At the DFT-r2SCAN level, the (10-11) surface of AlB2 (P6/mmm) (ending in B over Al) shows an outward displacement of the outermost B atoms relative to the slab centre of -0.17 Å.
According to DFT-r2SCAN, Co4Ga3Ge (001) (No. 123) (top layer a half-occupied layer of Ge, then Co) has an outward displacement of the outermost Ge atoms relative to the slab centre of -0.29 Å.
At the r2SCAN+rVV10 level, In2SnBi2 (010) (No. 12) (top layer In2SnBi2, then In2SnBi2) shows an outward displacement of the outermost Sn atoms relative to the slab centre of -0.20 Å, an outward displacement of the outermost Bi atoms relative to the slab centre of -0.17 Å and an outward displacement of the outermost In atoms relative to the slab centre of -0.06 Å.
At the r2SCAN+rVV10 level, ZrTe5 (021) (No. 63) (top layer a half-occupied layer of Te, then a half-occupied layer of Te and Te) shows an outward displacement of the outermost Te atoms relative to the slab centre of -0.28 Å.
According to DFT-r2SCAN, UPdGe (100) (No. 62) (top layer U, then PdGe) has an outward displacement of the outermost U atoms relative to the slab centre of -0.36 Å.
At the DFT-r2SCAN level, WAl5 (11-20) (No. 182) (top layer 3 Al, then W2Al4) shows an outward displacement of the outermost Al atoms relative to the slab centre of -0.01 Å.
According to DFT-r2SCAN, Ag2CuP4O12 (001) (No. 15) (top layer O, then O and P) has an outward displacement of the outermost O atoms relative to the slab centre of -0.11 Å.
According to DFT-r2SCAN, Li2RhAl (110) (No. 216) (top layer Li2RhAl, then Li2RhAl) has an outward displacement of the outermost Rh atoms relative to the slab centre of -0.24 Å and an outward displacement of the outermost Al atoms relative to the slab centre of -0.15 Å.
According to r2SCAN+rVV10, the (101) surface of PuSbTe (P4/nmm) (ending in Te over Sb) has an outward displacement of the outermost Te atoms relative to the slab centre of 0.08 Å.
At the DFT-r2SCAN level, Zr5Mo (20-1) (No. 12) (top layer a half-occupied layer of Zr, then Zr and Zr) shows an outward displacement of the outermost Zr atoms relative to the slab centre of -0.32 Å.
According to DFT-r2SCAN, CsCl-type YbRh (100) (top layer a half-occupied layer of Yb, then Rh) has an outward displacement of the outermost Yb atoms relative to the slab centre of -0.20 Å.
At the DFT-r2SCAN level, Ta5Ge3 (100) (No. 140) (top layer Ta, then Ge) shows an outward displacement of the outermost Ta atoms relative to the slab centre of -0.28 Å.
At the r2SCAN+U level, InMoO4 (01-12) (No. 164) (top layer 2 O, then O) shows an outward displacement of the outermost O atoms relative to the slab centre of 0.02 Å.
At the r2SCAN+rVV10 level, the (011) surface of C8H8Cu2N8 (P21/c) (ending in Cu (out of Cu2C2N) over C, N, N2H, H, CuC2N (out of Cu2C2N) and N) shows an outward displacement of the outermost Cu atoms relative to the slab centre of -0.35 Å.
At the DFT-r2SCAN level, PuCl3 (10-10) (No. 176) (top layer Cl, then Cl and Pu) shows an outward displacement of the outermost Cl atoms relative to the slab centre of 0.02 Å.
At the DFT-r2SCAN level, Ag3O (10-11) (No. 162) (top layer Ag, then O) shows an outward displacement of the outermost Ag atoms relative to the slab centre of -0.20 Å.
According to DFT-r2SCAN, the (103) surface of Mg4In2N (I41/amd) (ending in Mg2In over Mg2InN) has an outward displacement of the outermost In atoms relative to the slab centre of 0.27 Å and an outward displacement of the outermost Mg atoms relative to the slab centre of -0.26 Å.
According to DFT-r2SCAN, AlTa7N8 (110) (No. 225) (top layer a half-occupied layer of Ta, then 2 N) has an outward displacement of the outermost Ta atoms relative to the slab centre of -0.24 Å.
According to r2SCAN+rVV10, C9H7BrCuN3O2 (111) (No. 2) (top layer CNH2Br, then CuC4N2H) has an outward displacement of the outermost Br atoms relative to the slab centre of 0.07 Å, an outward displacement of the outermost C atoms relative to the slab centre of 0.33 Å and an outward displacement of the outermost N atoms relative to the slab centre of 0.38 Å.
According to DFT-r2SCAN, the (100) surface of PbZrO3 (Amm2) (ending in half a plane of PbO over ZrO2) has an outward displacement of the outermost O atoms relative to the slab centre of -0.04 Å and an outward displacement of the outermost Pb atoms relative to the slab centre of -0.16 Å.
According to r2SCAN+rVV10, InAlAs2 (11-20) (No. 160) (top layer InAlAs2, then InAlAs2) has an outward displacement of the outermost Al atoms relative to the slab centre of -0.57 Å and an outward displacement of the outermost In atoms relative to the slab centre of -0.35 Å.
According to DFT-r2SCAN, the (100) surface of NdBO3 (Pnma) (ending in BO3 over Nd) has an outward displacement of the outermost B atoms relative to the slab centre of -0.07 Å.
At the DFT-r2SCAN level, ThCr2Si2-type CeIr2Si2 (103) (top layer Ir, then Si, pattern: 1 of 2 that end so) shows an outward displacement of the outermost Ir atoms relative to the slab centre of -0.40 Å.
According to DFT-r2SCAN, ZnFeIrO6 (10-12) (No. 163) (top layer O, then 2 O, O and FeIr) has an outward displacement of the outermost O atoms relative to the slab centre of 0.13 Å.
According to DFT-r2SCAN, zircon-type YVO4 (101) (top layer Y, then 2 O) has an outward displacement of the outermost Y atoms relative to the slab centre of -0.36 Å.
According to DFT-r2SCAN, Ti5NbC5 (010) (No. 12) (top layer Ti5NbC5, then Ti5NbC5) has an outward displacement of the outermost Nb atoms relative to the slab centre of -0.12 Å and an outward displacement of the outermost C atoms relative to the slab centre of 0.05 Å.
At the DFT-r2SCAN level, the (001) surface of Y2Mn2Si2C (C2/m) (ending in Si over Y) shows an outward displacement of the outermost Si atoms relative to the slab centre of -0.01 Å.
At the DFT-r2SCAN level, Nb2C (111) (No. 60) (top layer Nb, then Nb, Nb and 2 C) shows an outward displacement of the outermost Nb atoms relative to the slab centre of -0.21 Å.
At the DFT-r2SCAN level, the (101) surface of SrNi2Sb2 (I4/mmm) (ending in half a plane of Sr over Ni) shows an outward displacement of the outermost Sr atoms relative to the slab centre of -0.29 Å.
According to DFT-r2SCAN, the (111) surface of Er2Si2O7 (C2/m) (ending in O over ErO) has an outward displacement of the outermost O atoms relative to the slab centre of -0.26 Å.
At the DFT-r2SCAN level, the (112) surface of Ba3Zr2O7 (I4/mmm) (ending in Ba (out of BaO) over O (out of BaO) and 2 O) shows an outward displacement of the outermost Ba atoms relative to the slab centre of -0.33 Å.
At the DFT-r2SCAN level, a (0001) slab of akimotoite (MgSiO3) (No. 148) (top layer Mg, then 3 O) shows an outward displacement of the outermost Mg atoms relative to the slab centre of -0.45 Å.